{"compound": "As2TeS2", "space_group": "Cmc21, orthorhombic", "method": "HSE06", "calculated bandgap [eV]": 1.66}
{"compound": "scandium metaphosphate (ScP3O9)", "space_group": "Cc, monoclinic", "method": "r2SCAN", "ΔH_f [eV atom⁻¹]": -2.68}
{"compound": "triiron aluminide (Fe3Al)", "space_group": "R-3m, rhombohedral", "method": "r2SCAN", "unscreened Drude ħω_p [eV]": 5.07, "smallest principal value of unscreened ħω_p [eV]": 4.87, "lowest-energy plasmon [eV]": 16.39, "−ε_1/ε_2 at 633 nm": 0.34, "solar absorptance of an opaque sample [%]": 37, "visible light transmittance of a 10 nm film [%]": 26}
{"compound": "BaGdCl5", "space_group": "C2/c, monoclinic", "method": "r2SCAN", "remark": "the magnetic order is undecided", "net magnetic moment μ [μB/atom]": 1.00}
{"compound": "Ti2InN", "space_group": "P63/mmc", "system": "(10-10) surface", "method": "r2SCAN", "surface energy σ [J m-2]": 1.49}
{"compound": "pseudobrookite-type aluminium titanate", "system": "under uniaxial strain of -2.4% in the [010] direction", "method": "r2SCAN", "remark": "without LO-TO splitting", "top zone-centre optical mode [cm^-1]": 922}
{"compound": "BaZn2Si2O7", "space_group": "Cmcm, orthorhombic", "system": "vacancy on the silicon sublattice", "method": "r2SCAN with HSE06 band edges", "ε(-1/-2) − E_v [eV]": 2.86, "E_c − ε(-1/-2) [eV]": 2.41, "ε(-2/-4) − E_v [eV]": 3.77, "E_c − ε(-2/-4) [eV]": 1.50}
{"compound": "L12 WCo3", "method": "r2SCAN", "ε_2^inter(3 eV)": 29, "ε_2^inter(5 eV)": 8.4}
{"compound": "V10FeCo", "space_group": "I4/mmm, tetragonal", "method": "PBEsol+DMFT", "largest long-lived d-shell local moment in the paramagnetic state [μ_B]": 0.317, "maximum short-time (τ = 0) d-shell moment [μ_B]": 1.917, "mass enhancement factor": 1.361}
{"compound": "InI", "space_group": "Cmcm", "method": "HSE06", "calculated bandgap [eV]": 1.86}
{"compound": "TlY2CuSe4", "space_group": "Cmcm, orthorhombic", "method": "r2SCAN+rVV10", "atomic volume [Å^3/atom]": 25.3}
{"compound": "zircon-type ScVO4", "space_group": "I41/amd", "system": "Zn on Sc's site", "method": "the study of a defect in HSE06 (with r2SCAN's lattice and size correction)", "depth of the defect donor level from the conduction band edge (HSE06 hybrid functional) [eV]": 3.16, "defect acceptor charge transition level (CTL) relative to E_V from the HSE06 hybrid functional [eV]": 1.08, "HSE06 ionization energy of the deepest defect level, measured from the nearer band edge [eV]": 1.08}
{"compound": "rock-salt VO", "space_group": "Fm-3m", "experiment": "formation enthalpy -431.8 kJ/mol, or -2.238 eV/atom (face-centred cubic, 298 K)", "method": "optB86b-vdW", "ΔH_f [eV atom⁻¹]": -1.84}
{"compound": "YCoRu", "space_group": "Imma, orthorhombic", "method": "r2SCAN", "shear modulus [GPa]": 40.2, "Young's modulus [GPa]": 110, "Poisson's ratio σ": 0.36, "density [g/cm³]": 8.22, "bulk modulus B [GPa]": 133, "universal elastic anisotropy (A_U)": 0.68}
{"compound": "Na4Fe2O5", "space_group": "P21/c, monoclinic", "method": "r2SCAN+U", "electron effective mass m* along a direction tilted 4° from the reciprocal axis a* [mₑ]": 0.69, "b-axis electron effective mass [mₑ]": 0.79, "effective electron mass at 4° to the c direction [mₑ]": 0.85}
{"compound": "Sc6GeTe3S2", "space_group": "C2/m", "method": "r2SCAN", "density of electronic states at ε_F [per eV per atom]": 0.49}
{"compound": "PbSnTe2", "space_group": "R-3m", "method": "r2SCAN+rVV10", "density [g/cm³]": 7.32, "energy above the lowest-energy combination of other phases [meV per atom]": 5, "cohesive energy [eV atom⁻¹]": 3.28}
{"compound": "Ba2ZnFeO6", "space_group": "Fm-3m", "method": "HSE06", "calculated bandgap [eV]": 0.00}
{"compound": "Sc6Ni5Ru", "space_group": "Cmmm", "method": "r2SCAN", "ε_2^inter(3 eV)": 12, "ε_2^inter(5 eV)": 11}
{"compound": "Au2O(SeO3)2", "space_group": "Pba2, orthorhombic", "method": "r2SCAN+rVV10", "bulk modulus B [GPa]": 43}
{"compound": "CsRbAgSb", "space_group": "Ama2, orthorhombic", "system": "+1.5% (001) biaxial strain", "method": "PBEsol", "remark": "doubtful", "mean clamped-ion dielectric constant": 6.998, "direction-averaged n(0)": 2.645}
{"compound": "Rb2ZrBr3Cl3", "space_group": "Fmm2, orthorhombic", "method": "MS1", "remark": "doubtful: the cell and its end members may not have kept one structure", "formation energy referenced to the Fm-3m phases of Rb2ZrBr6 and Rb2ZrCl6 [meV per atom]": 2.469}
{"compound": "Cu2MnSiSe4", "space_group": "Pmn21", "method": "r2SCAN and HSE06", "11 component of the elastic stiffness tensor in Voigt notation [GPa]": 103, "12 component of the elastic stiffness tensor in Voigt notation [GPa]": 51.6, "13 component of the elastic stiffness tensor in Voigt notation [GPa]": 45.0, "22 component of the elastic stiffness tensor in Voigt notation [GPa]": 97.7, "23 component of the elastic stiffness tensor in Voigt notation [GPa]": 44.0, "33 component of the elastic stiffness tensor in Voigt notation [GPa]": 122}
{"compound": "CsV3Br12", "space_group": "R3c, rhombohedral", "method": "r2SCAN+U+rVV10", "mean Bader charge on cesium atoms [e]": 0.86, "mean Bader charge on vanadium atoms [e]": 1.64, "mean Bader charge on bromine atoms [e]": -0.48}
{"compound": "lithium iron arsenide (LiFeAs)", "space_group": "P4/nmm, tetragonal", "method": "r2SCAN", "largest site-resolved magnetic moment [μ_B]": 2.82, "J_s [T]": 0.00, "abs(P(E_F)) [%]": 0.00, "E(lowest non-FM order) − E(FM) [meV per magnetic atom]": -121}
{"compound": "YBiO4", "space_group": "C2/c, monoclinic", "system": "calculated at 300 K", "method": "r2SCAN", "lattice thermal conductivity κ_L [W m-1 K-1]": 4.1, "isotopically pure κ_ph [W m-1 K-1]": 4.1, "lattice contribution to the thermal conductivity with 100 nm grains [W m-1 K-1]": 3.0, "phonon thermal diffusivity [mm²/s]": 1.6, "ρc_v [MJ/(m³ K)]": 2.50, "heat-capacity-weighted anharmonic phonon linewidth as a percentage of frequency": 2.7}
{"compound": "PuTiO5", "space_group": "C2/m", "method": "r2SCAN", "effective hole mass parallel to b [mₑ]": 2.0, "hole effective mass m_h* normal to the (001) plane [mₑ]": 31}
{"compound": "tantalum diarsenide (TaAs2)", "space_group": "C2/m, monoclinic", "method": "r2SCAN", "Pugh's ductility index (B/G)": 1.36, "longitudinal sound velocity v_L [km/s]": 5.30, "sound velocity v_T (shear mode) [km/s]": 3.23, "Debye sound velocity v_D [km/s]": 3.57, "θ_Debye [K]": 405, "glass limit of κ_lat [W m-1 K-1]": 0.95}
{"compound": "Fe4Co8GaGe3", "space_group": "R-3m, rhombohedral", "method": "r2SCAN + spin-orbit coupling", "magnetocrystalline anisotropy coefficient [MJ/m³]": -0.020, "MCA energy [meV per magnetic atom]": -0.0019, "spin-only magnetisation [T]": 1.45}
{"compound": "Sc8RhPd2", "space_group": "C2/m", "method": "r2SCAN", "reflectance at 450 nm [%]": 39, "reflectance at 550 nm [%]": 47, "reflectance at 633 nm [%]": 52, "reflectance at 650 nm [%]": 52}
{"compound": "TiV3O8", "space_group": "P1", "method": "r2SCAN+U", "hole effective mass at 6° from [111] [mₑ]": 1.8, "m* of holes at 7° from the a-axis [mₑ]": 2.2}
{"compound": "double perovskite Ba2NiMoO6", "space_group": "Fm-3m, cubic", "system": "temperature: 300", "method": "Boltzmann equation in the hybrid HSE06", "mean relative phonon linewidth at 300 K (BTE, HSE06) [%]": 1.60, "proportion of lattice thermal conductivity due to interband phonon tunnelling at 300 K (Boltzmann transport, HSE06) [%]": 5.00}